With r²SCAN, we obtain for RhTe [P21/c] an energy above hull of 0.0 meV/atom, a cohesive energy of 4.25 eV/atom, a states at Fermi level of 0.47 per eV per atom, an unenhanced Sommerfeld coefficient of 2.22 mJ/(mol K²), a density of 9.37 g/cm³ and a formation energy with spin-orbit coupling of -0.383 eV/atom.
With r²SCAN, we obtain for Mg2Bi [I4/mmm] an energy above hull of 53 meV/atom, a cohesive energy of 2.12 eV/atom, a states at Fermi level of 0.21 per eV per atom, an unenhanced Sommerfeld coefficient of 1.50 mJ/(mol K²), a density of 5.69 g/cm³ and a formation energy with spin-orbit coupling of -0.195 eV/atom.
Calculations on L21 ScPd2In with r²SCAN yield an isochoric heat capacity (50 K) of 42.4 J/(mol K), an isochoric heat capacity (100 K) of 74.8 J/(mol K), an isochoric heat capacity (200 K) of 92.0 J/(mol K), an isochoric heat capacity (298 K) of 96.0 J/(mol K), an isochoric heat capacity (600 K) of 98.8 J/(mol K) and an isochoric heat capacity (1000 K) of 99.6 J/(mol K).
Calculations on Sc4Ag3Au2 [P-3m1] with r²SCAN yield an energy above hull of 79 meV/atom, a cohesive energy of 3.98 eV/atom, a states at Fermi level of 0.75 per eV per atom, an unenhanced Sommerfeld coefficient of 15.93 mJ/(mol K²), a density of 8.50 g/cm³ and a formation energy with spin-orbit coupling of -0.495 eV/atom.
With r²SCAN, we obtain for CaMg4In15 [P4/mmm] an energy above hull of 20 meV/atom, a cohesive energy of 2.38 eV/atom, a states at Fermi level of 0.40 per eV per atom, an unenhanced Sommerfeld coefficient of 18.8 mJ/(mol K²) and a density of 6.28 g/cm³.
With r²SCAN, we obtain for Sm2O2(CN2) [P-3m1] an isochoric heat capacity (50 K) of 21.7 J/(mol K), an isochoric heat capacity (100 K) of 60.2 J/(mol K), an isochoric heat capacity (200 K) of 105.7 J/(mol K), an isochoric heat capacity (298 K) of 128.1 J/(mol K), an isochoric heat capacity (600 K) of 154.0 J/(mol K) and an isochoric heat capacity (1000 K) of 165.2 J/(mol K).
Calculations on NbH [R-3m] with a learned potential, harmonic, on a structure that the potential relaxed and DFT didn't yield a ratio of the lowest phonon gap's upper edge to its lower (1 if there is no gap) by a learned potential of 4.71, a zero-point energy by a learned potential of 133.8 meV per atom and a vibrational entropy at 298 K by a learned potential of 34.8 J/(mol K).
When unstrained Ti2AlC (MAX phase, P63/mmc) is measured, the Sommerfeld coefficient is 4.6 mJ/(mol K²) (low-temperature heat capacity). With PBEsol+DMFT, we obtain for 211 MAX phase Ti2AlC (-2% [0001] uniaxial strain) an electronic heat capacity coefficient γ of 3.372 mJ/(mol K²).
Calculations on YNiB2 [Amm2] (+0.75% [100] uniaxial strain) with PBEsol+DMFT yield an electronic heat capacity coefficient γ of 6.728 mJ/(mol K²).
Calculations on RhV3S6 [P-1] with r²SCAN yield an energy above hull of 40 meV/atom, a cohesive energy of 4.76 eV/atom, a states at Fermi level of 0.06 per eV per atom, an unenhanced Sommerfeld coefficient of 1.4 mJ/(mol K²) and a density of 4.45 g/cm³.
With r²SCAN, we obtain for Hf2CoB2 [Cmmm] an energy above hull of 57 meV/atom, a cohesive energy of 6.72 eV/atom, a states at Fermi level of 0.36 per eV per atom, an unenhanced Sommerfeld coefficient of 4.25 mJ/(mol K²), a density of 11.69 g/cm³ and a formation energy with spin-orbit coupling of -0.752 eV/atom.
With r²SCAN, we obtain for VMoIr6 [Fm-3m] a mean linear thermal expansion coefficient at 300 K of 6.849 10⁻⁶/K, a mean Grüneisen parameter at 300 K of 2.589, a heat capacity at constant pressure at 300 K of 196.48 J/(mol K) and an entropy at 298.15 K of 270.64 J/(mol K).
Calculations on LiTlVI6 [C2] with r2SCAN+U+rVV10 yield an energy above hull of 95 meV/atom, a states at Fermi level of 0.52 per eV per atom, an unenhanced Sommerfeld coefficient of 11.07 mJ/(mol K²), a density of 5.37 g/cm³ and a formation energy with spin-orbit coupling of -0.621 eV/atom.
With r²SCAN, we obtain for PtZnGa [P4/nmm] an energy above hull of 44 meV/atom, a cohesive energy of 3.86 eV/atom, a states at Fermi level of 0.37 per eV per atom, an unenhanced Sommerfeld coefficient of 2.64 mJ/(mol K²), a density of 10.58 g/cm³ and a formation energy with spin-orbit coupling of -0.508 eV/atom.
Calculations on SrYBi2 [R-3m] with r2SCAN+rVV10 yield an energy above hull of 94 meV/atom, a cohesive energy of 3.83 eV/atom, a states at Fermi level of 0.59 per eV per atom, an unenhanced Sommerfeld coefficient of 5.56 mJ/(mol K²), a density of 7.09 g/cm³ and a formation energy with spin-orbit coupling of -1.027 eV/atom.
With r²SCAN, we obtain for Cs2PtH4 [P42/mnm] an isochoric heat capacity (50 K) of 60.9 J/(mol K), an isochoric heat capacity (100 K) of 73.5 J/(mol K), an isochoric heat capacity (200 K) of 90.3 J/(mol K), an isochoric heat capacity (298 K) of 105.7 J/(mol K), an isochoric heat capacity (600 K) of 135.8 J/(mol K) and an isochoric heat capacity (1000 K) of 154.7 J/(mol K).
Calculations on Y3Cu2Al4 [C2/m] with r²SCAN yield an energy above hull of 40 meV/atom, a cohesive energy of 4.31 eV/atom, a states at Fermi level of 0.43 per eV per atom, an unenhanced Sommerfeld coefficient of 9.00 mJ/(mol K²) and a density of 4.58 g/cm³.
Calculations on Nb2SeS [Pmm2] (Pmm2 ordering, 25% unlike pairs) with PBEsol+DMFT yield an electronic heat capacity coefficient γ of 8.552 mJ/(mol K²).
With r2SCAN+rVV10, we obtain for CaSn2O3 [Pnma] an isochoric heat capacity (50 K) of 29.4 J/(mol K), an isochoric heat capacity (100 K) of 64.2 J/(mol K), an isochoric heat capacity (200 K) of 106.8 J/(mol K), an isochoric heat capacity (298 K) of 126.0 J/(mol K), an isochoric heat capacity (600 K) of 142.8 J/(mol K) and an isochoric heat capacity (1000 K) of 147.0 J/(mol K).
With r²SCAN, we obtain for HfZrTiAg [P4mm] an energy above hull of 40 meV/atom, a cohesive energy of 4.94 eV/atom, a states at Fermi level of 0.72 per eV per atom, an unenhanced Sommerfeld coefficient of 6.80 mJ/(mol K²), a density of 8.92 g/cm³ and a formation energy with spin-orbit coupling of -0.038 eV/atom.
Calculations on Sc3Rh2In3 [P-62m] with PBEsol+DMFT yield an electronic heat capacity coefficient γ of 16.752 mJ/(mol K²).
Calculations on Hf4CAs2N [P-3m1] with r²SCAN yield an energy above hull of 95 meV/atom, a cohesive energy of 6.71 eV/atom, a states at Fermi level of 0.32 per eV per atom, an unenhanced Sommerfeld coefficient of 6.08 mJ/(mol K²), a density of 11.89 g/cm³ and a formation energy with spin-orbit coupling of -1.263 eV/atom.
With r²SCAN, we obtain for TaV2Pt [P42/mmc] an energy above hull of 38 meV/atom, a cohesive energy of 6.19 eV/atom, a states at Fermi level of 0.84 per eV per atom, an unenhanced Sommerfeld coefficient of 7.88 mJ/(mol K²), a density of 13.04 g/cm³ and a formation energy with spin-orbit coupling of -0.454 eV/atom.
With r²SCAN, we obtain for Ta3VGe2C2 [P3m1] an energy above hull of 21 meV/atom, a cohesive energy of 6.96 eV/atom, a states at Fermi level of 0.35 per eV per atom, an unenhanced Sommerfeld coefficient of 6.64 mJ/(mol K²), a density of 11.67 g/cm³ and a formation energy with spin-orbit coupling of -0.519 eV/atom.
Calculations on CaSbSe2F [P4/nmm] with r2SCAN+rVV10 yield an energy above hull of 22 meV/atom, a cohesive energy of 4.14 eV/atom, a states at Fermi level of 0.01 per eV per atom, an unenhanced Sommerfeld coefficient of 0.10 mJ/(mol K²), a density of 5.02 g/cm³ and a formation energy with spin-orbit coupling of -1.873 eV/atom.
Calculations on Co5GaBC [Imm2] with PBEsol+DMFT yield an electronic heat capacity coefficient γ of 36.856 mJ/(mol K²).
Calculations on MgCd2Te3 [Cc] with r2SCAN+rVV10 yield a vibrational entropy (50 K) of 56.4 J/(mol K), a vibrational entropy (100 K) of 121.2 J/(mol K), a vibrational entropy (200 K) of 209.4 J/(mol K), a vibrational entropy (298 K) of 266.4 J/(mol K), a vibrational entropy (600 K) of 368.4 J/(mol K) and a vibrational entropy (1000 K) of 444.6 J/(mol K).
With r²SCAN, we obtain for Mg7In2Al2 [C2/m] an energy above hull of 102 meV/atom, a cohesive energy of 2.16 eV/atom, a states at Fermi level of 0.37 per eV per atom, an unenhanced Sommerfeld coefficient of 9.7 mJ/(mol K²) and a density of 3.10 g/cm³.
Calculations on MnFeRhGa [P-4m2] with r²SCAN yield an energy above hull of 104 meV/atom, a cohesive energy of 4.36 eV/atom, a states at Fermi level of 0.55 per eV per atom, an unenhanced Sommerfeld coefficient of 5.24 mJ/(mol K²) and a density of 8.87 g/cm³.
With r²SCAN, we obtain for AgZn6In [Pmm2] an energy above hull of 83 meV/atom, a cohesive energy of 1.71 eV/atom, a states at Fermi level of 0.25 per eV per atom, an unenhanced Sommerfeld coefficient of 4.64 mJ/(mol K²) and a density of 8.02 g/cm³.
Calculations on monoclinic Cr3Se4 [C2/m] with r²SCAN yield an isochoric heat capacity (50 K) of 44.8 J/(mol K), an isochoric heat capacity (100 K) of 109.2 J/(mol K), an isochoric heat capacity (200 K) of 153.3 J/(mol K), an isochoric heat capacity (298 K) of 164.5 J/(mol K), an isochoric heat capacity (600 K) of 172.2 J/(mol K) and an isochoric heat capacity (1000 K) of 173.6 J/(mol K).
With r2SCAN+rVV10, we obtain for Sr3Ga2Sb4 [C2/c] an isochoric heat capacity (50 K) of 110.7 J/(mol K), an isochoric heat capacity (100 K) of 178.2 J/(mol K), an isochoric heat capacity (200 K) of 210.6 J/(mol K), an isochoric heat capacity (298 K) of 217.8 J/(mol K), an isochoric heat capacity (600 K) of 223.2 J/(mol K) and an isochoric heat capacity (1000 K) of 224.1 J/(mol K).